{"compound": "Hf2NiSi", "space_group": "P21/m", "method": "r2SCAN meta-GGA", "resistivity–mean free path product along the worst axis [×10⁻¹⁶ Ω m²]": 22.9}
{"compound": "monoclinic BiLuLi2Te4", "space_group": "P2/m, #10", "method": "optB88-vdW", "remark": "doubtful: it includes the strain energy of another functional's geometry", "formation energy per atom [eV per atom]": -0.91}
{"compound": "monoclinic C17H19NO3", "space_group": "P21, #4", "method": "r²SCAN+rVV10", "N 2p electron count per atom (filled states)": 3.4, "centre of gravity of the occupied N 2p states with respect to the top of the valence band [eV]": -6.54}
{"compound": "rhombohedral PdRh2Sc4 (01-12)", "space_group": "R-3m, #166", "system": "outermost layer 2 Sc, subsurface 2 Rh and, on the other side, outermost layer Pd, subsurface 2 Sc", "method": "r2SCAN meta-GGA", "mean specific surface energy [J/m2]": 1.42, "mean surface stress (f_xx + f_yy)/2 (tension positive) [N/m]": 2.5}
{"compound": "monoclinic TiCu3CsS4", "space_group": "P21/m, #11", "method": "r2SCAN meta-GGA", "energy above the ground-state hull [meV atom⁻¹]": 9, "atomization energy per atom [eV per atom]": 4.20, "crystal density [g/cm^3]": 4.09}
{"compound": "CuNi2S4", "space_group": "Fd-3m", "method": "r2SCAN meta-GGA", "μ_Cu [Bohr magnetons]": -0.04, "μ_Ni [Bohr magnetons]": 0.51}
{"compound": "cubic AsTeBr (2 1 1)", "space_group": "F-43m, #216", "method": "r²SCAN+rVV10", "remark": "may be polar", "specific surface energy [J/m2]": 0.29}
{"compound": "hexagonal Hf3Sc2BP3", "space_group": "P63/mcm, #193", "method": "DFT (PBEsol)", "V/N [Å³ per atom]": 15.4}
{"compound": "tetragonal AlZr2ScN", "space_group": "P4/mmm, #123", "method": "r2SCAN meta-GGA", "ε_1 at 633 nm": 14, "imaginary permittivity ε″ at 633 nm": 16}
{"compound": "orthorhombic SnPd4Ca2Ge3", "space_group": "C222, #21", "system": "Al(Ge) (4-fold site), site fraction 1/9", "method": "r2SCAN meta-GGA", "ΔE_sub [eV]": -0.64}
{"compound": "cubic SnMg3O", "space_group": "Pm-3m, #221", "method": "r²SCAN0", "computed band gap E_g [eV]": 0.85}
{"compound": "monoclinic CoY2Ca", "space_group": "C2/m, #12", "method": "r2SCAN meta-GGA", "magnitude of C_Q(Co) [MHz]": 37.7, "highest NQR transition frequency for Co [MHz]": 7.58}
{"compound": "GdFeO3-type barium zirconium sulfide (1 0 0)", "method": "r²SCAN+rVV10", "valence band maximum below the vacuum level [eV]": 6.18}
{"compound": "La2Hf2O5Te2", "space_group": "I4/mmm", "method": "r²SCAN+rVV10", "vibrational Helmholtz free energy at 50 K [meV atom⁻¹]": 46, "vibrational Helmholtz free energy at 100 K [meV atom⁻¹]": 43, "vibrational Helmholtz free energy at 200 K [meV atom⁻¹]": 27, "vibrational Helmholtz free energy at 298 K [meV atom⁻¹]": 2, "vibrational Helmholtz free energy at 600 K [meV atom⁻¹]": -114, "vibrational Helmholtz free energy at 1000 K [meV atom⁻¹]": -326}
{"compound": "hexagonal Rh3SrB2", "space_group": "P6/mmm, #191", "method": "r2SCAN meta-GGA", "Im ε_inter at ħω = 3 eV": 11, "Im ε_inter at ħω = 5 eV": 6.7}
{"compound": "CdI2-type hafnium ditelluride", "system": "two-dimensional crystal, 2-layer", "method": "rev-vdW-DF2", "energy of cleavage [J/m2]": 0.37}